First-principles data

InGaN2 (I-42d), electrons
functional: r2SCAN+SOC
remark: The undoped crystal's own electrons and holes change the coefficient by 10 μV/K or more up to 10¹⁸ per cm³ at 900 K, and the second set's often at heavier doping and lower temperature too. Those values hang on the gap, and on giving electrons and holes the same relaxation time. r2SCAN usually makes a gap too narrow. HSE06 gives these bands a gap of 1.50 eV
maximum S²σ/τ at 300 K: 1.1 ×10¹⁰ W/(m K² s)
maximum S²σ/τ at 600 K: 3.1 ×10¹⁰ W/(m K² s)
maximum S²σ/τ at 900 K: 5.8 ×10¹⁰ W/(m K² s)

CrTiVSe4 (Cm), at 300 K
functional: r2SCAN
κL along a in a single 100 nm grain: 3.3 W m⁻¹ K⁻¹
intragrain lattice thermal conductivity along b for a grain size of 100 nm: 5.0 W m⁻¹ K⁻¹
phonon thermal conductivity in the c direction inside one 100 nm grain: 3.7 W m⁻¹ K⁻¹